Calculated properties

When LaTiPt2Ga intermetallic (I-4m2, tetragonal) is calculated with MS-PBEl, the conventional cell volume is 198.2 Å³ and the number of formula units Z is 2.

We ran PET-OMat-S (machine-learned potential) on VAu (P4/mmm) and found that its conventional cell volume (2 atoms) is 31.33 Å³.

When Ba2CoS3 (Pnma) is calculated with r²SCAN, the conventional cell volume (Z = 4) is 635.0 Å³.

When Li2Ta3Nb3O16 (C2) is calculated with MACE-MPA-0 (machine-learned potential), the conventional cell volume is 576.3 Å³ and the number of atoms in the cell is 48.

When the indium gallium sulfide InGaS2 (C2, monoclinic) is calculated with LDA, the conventional cell volume is 379.3 Å³, the number of formula units Z is 4 and the volume per atom is 23.70 Å³.

We ran r²SCAN on ScIrCu6 intermetallic (Fm-3m, cubic) and found that its conventional cell volume is 412.8 Å³ and its number of atoms in the cell is 32.

When D1a MoNi4 is calculated with r²SCAN, the conventional cell volume is 113.5 Å³ and the number of atoms in the cell is 10.

We ran N12 on Zr6C5 (C2/m) and found that its conventional cell volume (22 atoms) is 301.8 Å³ and its volume per atom is 13.72 Å³.

When the titanium molybdenum carbide Ti3MoC4 (R-3m, rhombohedral) is calculated with BEEF-vdW, the conventional cell volume (hexagonal axes, Z = 3) is 245.3 Å³.

We ran MACE-MPA-0 (machine-learned potential) on Sn2GeSi (R3m, rhombohedral) and found that its conventional cell volume (hexagonal axes) is 334.0 Å³, its number of atoms in the cell is 12 and its volume per atom is 27.83 Å³.

We ran vdW-DF3-opt2 on zinc perrhenate (P-3m1, trigonal) and found that its conventional cell volume (Z = 1) is 176.1 Å³.

We ran r²SCAN on the sodium zinc germanide Na2ZnGe (P63/mmc, hexagonal) and found that its conventional cell volume (Z = 2) is 171.8 Å³.